DFT results

crystal; space group; system; theory; remark; result
tetragonal praseodymium oxytelluride (Pr2O2Te); I4/mmm; Cl_O defect; r2SCAN with HSE06 band edges; 4f levels left out; "(1+/0) CTL above the VBM 2.29 eV; (1+/0) CTL below the CBM 0.07 eV"
Rb2SrThS4; P2/m; Sr on Th's site; HSE; further charges may be stable; "(0/2-) CTL above the VBM 0.92 eV; (0/2-) CTL below the CBM 2.28 eV"
CaY2O4; Cmcm; Li on Ca's site; r2SCAN with HSE06 band edges; -; "(0/1-) CTL above the VBM 0.86 eV; (0/1-) CTL below the CBM 3.86 eV"
amorphous Al2O3; -; Y on Al's site, mean over sites; HSE; "this method failed its lab check; a learned potential made the glass; often metastable; the carrier often lies away from the defect"; "(0/1-) CTL above the VBM 5.55 eV; (0/1-) CTL below the CBM -0.09 eV"
aluminum nitride (AlN); -; Ga_Al-N_i associate; HSE; -; "(0/1-) CTL above the VBM 2.69 eV; (0/1-) CTL below the CBM 2.91 eV; (1-/3-) CTL above the VBM 4.98 eV; (1-/3-) CTL below the CBM 0.62 eV"
monoclinic BiSbTe3; P2/m; Cr_Bi defect; HSE; -; "(0/1-) CTL above the VBM 0.35 eV; (0/1-) CTL below the CBM 0.29 eV"
tetragonal BTO; -; V_Ti defect; r2SCAN with HSE06 band edges; By its imaginary polar vibration the perfect crystal would distort at 0 K, and these numbers are for the undistorted form; "(1+/4-) CTL above the VBM 0.94 eV; (1+/4-) CTL below the CBM 2.38 eV"
monoclinic BaGa2Si2O8; C2/c; Ga_Si defect, 8f site at (0.14, 0.07, 0.9); HSE; -; "(0/1-) CTL above the VBM 1.17 eV; (0/1-) CTL below the CBM 4.83 eV"